* Cs2V3O8 [P4bm]: a test of r²SCAN's magnetic order (no splitting calculated) (remark: not an altermagnet) average altermagnetic spin splitting (HSE06) 0.000 eV